Computed values

triclinic Ag3ClF3 (space group P-1); DFT (r2SCAN); electron effective mass 3.70 m_e
gudmundite (FeSbS); DFT (r2SCAN); iron phonon band centre 271 cm-1; antimony phonon band centre 150 cm-1; sulfur phonon band centre 324 cm-1